Compound; Space group; Method; Result
NbO2; Pa-3; MACE-MPA-0 (machine-learned potential); "unit cell volume 134.9 Å³; number of formula units Z 4"
TaV2N; C2/m; PET-OMat-S (machine-learned potential); "unit cell volume (8 atoms) 100.1 Å³; volume per atom 12.51 Å³"
PdPt4; C2/m; SevenNet-l3i5 (machine-learned potential); "unit cell volume 156.5 Å³; number of formula units Z 2"
SnSe; Pm-3m; GGA-PBEsol; unit cell volume (2 atoms) 46.66 Å³
Th2PO2I; P4mm; GGA-PBEsol; "unit cell volume 126.2 Å³; number of atoms in the cell 6"
YScGa2N4; P4/mmm; PET-OMat-S (machine-learned potential); "unit cell volume 94.93 Å³; number of atoms in the cell 8"
PbHgS2; R-3m; GGA-PBEsol; "unit cell volume (hexagonal axes, Z = 3) 274.6 Å³; volume per atom 22.88 Å³"
NiSe2; P-3m1; r2SCAN+D3(BJ); "unit cell volume 53.64 Å³; number of formula units Z 1"
murdochite-type Ni6MnO8; Fm-3m; r2SCAN+U; "unit cell volume 579.0 Å³; number of atoms in the cell 60"
In4AsSb3; P-4m2; GGA-PBEsol; "unit cell volume 263.8 Å³; number of atoms in the cell 8"
Nb5Pd; P4/mmm; PET-OMAD-S (machine-learned potential); "unit cell volume 102.8 Å³; number of atoms in the cell 6"
Bi3SbS6; Pm; r²SCAN; unit cell volume (Z = 2) 530.2 Å³
BaHgF4; I4/mcm; r²SCAN; "unit cell volume 428.2 Å³; number of formula units Z 4"
YPdAu4; R3m; MACE-MPA-0 (machine-learned potential); unit cell volume (hexagonal axes, Z = 3) 348.2 Å³
MgCdTe2; P-4m2; HSE; "unit cell volume 138.5 Å³; number of formula units Z 1"
Y3Sc2Ga2N7; I4/mmm; r²SCAN; "unit cell volume (Z = 2) 351.1 Å³; volume per atom 12.54 Å³"